Computed values

tetragonal La4InTe3 (I4/mmm) / r2SCAN+D3(BJ) / average DOS within approximately ±0.4 eV of the Fermi level 0.444 states/eV per atom
trigonal SrOsFeS6 (P-31m) / DFT-PBEsol / average DOS within approximately ±0.4 eV of the Fermi level 0.599 states/eV per atom
orthorhombic indium(III) antimonide (Cmcm) / DFT-PBEsol / average DOS within approximately ±0.4 eV of the Fermi level 0.380 states/eV per atom
trigonal RaIrPtO6 (P-31c) / DFT-PBEsol / average DOS within approximately ±0.4 eV of the Fermi level 0.634 states/eV per atom / spin polarization near the Fermi level 7.16 % / maximum local spin moment 0.475 Bohr magnetons / energy relative to the P312 ordering -0.199 meV atom⁻¹
tetragonal ZrCo3Al2 (P4/mmm) / optB88-vdW / average DOS within approximately ±0.4 eV of the Fermi level 0.658 states/eV per atom
HfZrTa2Se8 (Cm) / r2SCAN+rVV10 / average DOS within approximately ±0.4 eV of the Fermi level 0.385 states/eV per atom
Ag4PtAu (P-3m1), 3 + 3 superlattice / DFT-PBEsol / average DOS within approximately ±0.4 eV of the Fermi level 0.310 states/eV per atom
tetragonal Mn2Au10AlIn (I4/mmm), ferromagnetic / DFT (LDA) / average DOS within approximately ±0.4 eV of the Fermi level 0.502 states/eV per atom / spin polarization near the Fermi level -38.41 % / maximum local spin moment 3.927 Bohr magnetons
monoclinic Ti4Co7Ni (P2/m) / TM / average DOS within approximately ±0.4 eV of the Fermi level 1.375 states/eV per atom
Hf3Nb5Ru4 (I4/mmm), -1% uniaxial strain along [001] / DFT-HSE06 / average DOS within approximately ±0.4 eV of the Fermi level 0.448 states/eV per atom
Ni5Ga2Si (I4/mmm) / r2SCAN+rVV10 (remark: doubtful: the average over energy may be far from the value at the Fermi level itself, and can even change the other way) / average DOS within approximately ±0.4 eV of the Fermi level 0.560 states/eV per atom
monoclinic La2SbS (C2/m) / DFT-HSE06 / average DOS within approximately ±0.4 eV of the Fermi level 0.349 states/eV per atom / highest phonon frequency at q = 0 for the cell used in the calculation 192.7 cm^-1
orthorhombic Sr2AuZn4Sn3 (C222) / DFT-PBEsol / average DOS within approximately ±0.4 eV of the Fermi level 0.316 states/eV per atom
Zr6Zn2AlIn3 (I4mm), on the lattice of Ti6Zn2AlIn3 / DFT-HSE06 / average DOS within approximately ±0.4 eV of the Fermi level 0.474 states/eV per atom
TiTa2B4 (Immm), Nb substituting for Ta, 1 in 10 / DFT-r2SCAN / average DOS within approximately ±0.4 eV of the Fermi level 0.183 states/eV per atom
tetragonal In2CuMnS4 (I-42m) / TASK / average DOS within approximately ±0.4 eV of the Fermi level 0.277 states/eV per atom / spin polarization near the Fermi level -65.36 % / maximum local spin moment 4.249 Bohr magnetons
tetragonal ZrSc7Bi4 (I-42m), lattice parameters set to ZrSc7Sb4 values / DFT-r2SCAN / average DOS within approximately ±0.4 eV of the Fermi level 0.789 states/eV per atom
hexagonal V4AgGaC2 (P-6m2), phosphorus incorporated on the carbon sublattice (P(C)), on 1 of 8 sublattice sites / DFT (LDA) / average DOS within approximately ±0.4 eV of the Fermi level 0.667 states/eV per atom
monoclinic CaMg8Al4 (C2/m) / TM / average DOS within approximately ±0.4 eV of the Fermi level 0.403 states/eV per atom
trigonal Pd2Au3In3 (P31m), silver incorporated on the gold sublattice (AgAu), on 1 of 9 sublattice sites / r2SCAN+SOC / average DOS within approximately ±0.4 eV of the Fermi level 0.231 states/eV per atom
tetragonal ScRh2NiC (P4/mmm) / vdW-DF / average DOS within approximately ±0.4 eV of the Fermi level 0.640 states/eV per atom
tetragonal Ti12AgZn3 (P4/mmm), tin incorporated on the zinc sublattice (SnZn) (site 2 of 2), on 1 of 6 sublattice sites / DFT-r2SCAN / average DOS within approximately ±0.4 eV of the Fermi level 1.204 states/eV per atom
orthorhombic Mg5Ag6Pb (Immm) / DFT-PBEsol / average DOS within approximately ±0.4 eV of the Fermi level 0.271 states/eV per atom
trigonal Y3PTe2 (P-3m1) / DFT-PBEsol / average DOS within approximately ±0.4 eV of the Fermi level 0.463 states/eV per atom
monoclinic Ti2MoZr6N3 (C2/m), uniaxial [010] strain of -1% / DFT-r2SCAN / average DOS within approximately ±0.4 eV of the Fermi level 0.696 states/eV per atom / elastic strain energy 0.802 meV atom⁻¹ / σ (uniaxial, tension positive) -1.400 GPa
hexagonal WZrMo2S8 (P-6m2) / rVV10 / average DOS within approximately ±0.4 eV of the Fermi level 0.151 states/eV per atom / polycrystalline shear modulus in the Voigt-Reuss-Hill approximation 26.61 GPa / VRH-averaged elastic modulus E 68.54 GPa / elastic constant C11 174.9 GPa / elastic constant C12 65.03 GPa / elastic constant C13 11.61 GPa
orthorhombic Ni8AgCu4Sn3 (Pmmm), cadmium incorporated on the tin sublattice (CdSn) (site 1 of 2), on 1 of 6 sublattice sites / DFT-PBEsol / average DOS within approximately ±0.4 eV of the Fermi level 0.512 states/eV per atom
L12 triiron aluminide / PBEsol+SOC / average DOS within approximately ±0.4 eV of the Fermi level 0.712 states/eV per atom / maximum local spin moment 2.327 Bohr magnetons / maximum on-site orbital magnetic moment (absolute value) 0.061 Bohr magnetons; vs measured: Fe3Al (D03, Fm-3m): ordered moment = 1.46 μB (for Fe, 298 K, A site, neutron diffraction)
monoclinic Ru5Al6 (C2/m), zinc incorporated on the aluminum sublattice (ZnAl) (13-fold site), on 1 of 18 sublattice sites / BEEF-vdW / average DOS within approximately ±0.4 eV of the Fermi level 0.805 states/eV per atom
monoclinic Fe2CoB2 (P2/m) / MGGAC / average DOS within approximately ±0.4 eV of the Fermi level 0.519 states/eV per atom / spin polarization near the Fermi level -54.90 % / maximum local spin moment 2.647 Bohr magnetons
MgLa9Sn2 (P4/mmm), neutral Mg-on-Sn antisite, 24-atom cell / r2SCAN+SOC / average DOS within approximately ±0.4 eV of the Fermi level 1.228 states/eV per atom
L10 VRh, niobium incorporated on the rhodium sublattice (Nb(Rh)), on 1 of 16 sublattice sites / vdW-DF-cx / average DOS within approximately ±0.4 eV of the Fermi level 1.038 states/eV per atom